Simulation summary

| Formula | Symmetry | System | Method | Electronic specific-heat coefficient γ [mJ/(mol K²)] |
|---|---|---|---|---|
| RuFeZn₄ | Pmmm, no. 47 | - | PBEsol+DMFT | 50.538 |
| Mg3Y2Co2 | P2/m | - | PBEsol+DMFT | 17.038 |
| TiFe3Al2 | P4/mmm | - | PBEsol+DMFT | 30.990 |
| Hf₂Nb₂WC₅ | R3m, no. 160 | R3m ordered phase, 20% dissimilar pairs | PBEsol+DMFT | 6.39 |
| TiTa₂NbC₄ | P4/mmm, no. 123 | - | PBEsol+DMFT | 6.168 |
| HfNbSi₂C₄ | P3m1, no. 156 | - | PBEsol+DMFT | 8.536 |
| VTe₃ | P2₁/m, no. 11 | - | PBEsol+DMFT | 18.228 |
| MoPtAl₂ | P4/mmm, no. 123 | (001) in-plane biaxial strain of -3% | PBEsol+DMFT | 10.176 |
| Zr₂TiPd₂In₃ | Amm2, no. 38 | - | PBEsol+DMFT | 25.152 |
| Mn₂CoPt | Cmmm, no. 65 | in the Mn₂CoNi lattice | PBEsol+DMFT | 25.076 |
| VSnNbS₆ | Cm, no. 8 | - | PBEsol+DMFT | 29.043 |
| Hf₂ZrNbN₄ (112̄0) | R3̄m, no. 166 | 7.9 Å thin film | PBEsol+DMFT | 9.944 |